monoclinic TcTaTe4 [Pc, #7] by r²SCAN+rVV10 → energy relative to competing phases -16 meV/atom
tetragonal Mn2TiGe2 [I4/mmm, #139] by r²SCAN → energy relative to competing phases 191 meV/atom
CsTlPo2 [I4/mcm] by r²SCAN+rVV10 → energy relative to competing phases 48 meV/atom
MgPd2Ag [I4/mmm] by r²SCAN → energy relative to competing phases 0 meV/atom
rhombohedral HfVO7As [R3, #146] by r²SCAN → energy relative to competing phases 3 meV/atom
tetragonal Al2Ir2Mg [I4/mmm, #139] by r²SCAN+rVV10 → energy relative to competing phases 69 meV/atom, total DOS at the Fermi energy 0.33 per eV per atom
orthorhombic TaMgBaN3 [Imm2, #44] by r²SCAN → energy relative to competing phases 32 meV/atom
hexagonal Ga3Ni2CoNd3 [P-62m, #189] by GGA-PBE → energy relative to competing phases 24 meV/atom